Computed values

TiS2 (P-3m1) / r²SCAN+rVV10 / conventional cell volume (3 atoms) 57.69 Å³
B2 LaMg / DFT (PBE) / unit cell volume 62.27 Å³ / number of atoms in the cell 2 / volume per atom 31.14 Å³
S$_{3}$SeV$_{3}$ (No. 8) / MACE-MPA-0 (machine-learned potential) / volume of the conventional unit cell (Z = 2) 226.8 Å³ / volume per atom 16.20 Å³
Ag$_{6}$Ca$_{3}$Ga$_{2}$Sr (No. 160) / N12 / conventional cell volume (hexagonal axes) 783.6 Å³ / number of formula units Z 3
AlO$_{3}$Sc (No. 167) / r2SCAN meta-GGA / volume of the unit cell (hexagonal axes, 30 atoms) 282.5 Å³
AlAs$_{2}$In$_{2}$P$_{5}$ (No. 160) / DFT (PBEsol) / unit cell volume (hexagonal axes, Z = 3) 681.8 Å³
Rh$_{2}$Si (No. 62) / optB86b-vdW / unit cell volume (12 atoms) 158.8 Å³
CInZr$_{2}$ MAX phase / r²SCANh / volume of the conventional unit cell 146.6 Å³ / number of formula units Z 2